According to hybrid DFT (HSE06), tetragonal MgGa2GeN4 in I-42m has a net moment of 0.00 μB/formula unit.
According to r²SCAN+rVV10, trigonal HfVPtS6 in P3m1 (remark: another spin order may be lower) has a net moment of 1.03 μB/formula unit.
According to DFT (r2SCAN), Ti3N2 in Immm has a net moment of 0.00 μB/formula unit.
According to DFT (r2SCAN), cubic FeRuPt6 in Pm-3m (remark: the magnetic order is undecided) has a net moment of 3.64 μB/formula unit.
According to DFT (r2SCAN), hexagonal CoPd in P-6m2 has a net moment of 2.26 μB/formula unit.
At the r²SCAN+U level, Cr3V16O20 in C2/m shows a net moment of 2.00 μB/formula unit.
According to DFT (r2SCAN), rhombohedral Co2Pt3 in R-3m has a net moment of 0.00 μB/formula unit.
According to DFT (r2SCAN), orthorhombic Ba2Ge2Bi in Pmc2_1 has a net moment of 0.00 μB/formula unit.
At the r²SCAN+rVV10 level, trigonal Sb2SeS in P3m1 shows a net moment of 0.00 μB/formula unit.
At the DFT-PBEsol level, MoRu in Pm-3m shows a net moment of 0.24 μB/formula unit.
According to DFT (r2SCAN), cubic KFeO3 in Pm-3m has a net moment of 4.50 μB/formula unit.
According to DFT (r2SCAN), rhombohedral EuSn(BO3)2 in R-3 (remark: the magnetic order is undecided) has a net moment of 6.99 μB/formula unit.